## BaMgTiS₄ [I-4, no. 82]
PBE results
total spin moment: 0.00 μB/formula unit

## Rb₃Nb₂Br₉ [P6₃/mmc, no. 194]
r2SCAN+rVV10 results
total spin moment: 0.00 μB/formula unit

## CuAg₃Al₈ [P4/mmm, no. 123]
r2SCAN+rVV10 results
total spin moment: 0.00 μB/formula unit

## Mg₅HfTa₂N₈ [P-1, no. 2]
HSEsol results
total spin moment: 0.00 μB/formula unit

## CrS2 [P-3m1]
r2SCAN+rVV10 results
total spin moment: 2.13 μB/formula unit

## Np4AsP3 [Im-3m]
r2SCAN results
remark: another spin order may be lower
total spin moment: 15.87 μB/formula unit

## Sc₃Ni₂Ir [P-3m1, no. 164]
r2SCAN results
total spin moment: 0.14 μB/formula unit

## Hf6MnRu5 [Immm]
r2SCAN results
total spin moment: 0.00 μB/formula unit

## CaAl₅P₃ [Pm, no. 6]
r2SCAN results
total spin moment: 0.00 μB/formula unit

## Mn2PdRhTe2 [P-4m2]
r2SCAN results
total spin moment: 9.08 μB/formula unit

## Eu₃MgPt₄ [P4/mmm, no. 123]
PBEsol results
remark: another spin order may be lower
total spin moment: 20.19 μB/formula unit

## Cs₂Sb [Pnma, no. 62]
r2SCAN+rVV10 results
total spin moment: 0.00 μB/formula unit

## Zr₂AsO₂ [P6₃/mmc, no. 194]
PBE results
total spin moment: 0.00 μB/formula unit

## Al₂SbAs [I-42d, no. 122]
r2SCAN+rVV10 results
total spin moment: 0.00 μB/formula unit

## FeGa₄N₅ [C2, no. 5]
r2SCAN+rVV10 results
total spin moment: 0.00 μB/formula unit

## Hf₄ZnC₃Br [P2₁/m, no. 11]
r2SCAN results
total spin moment: 0.00 μB/formula unit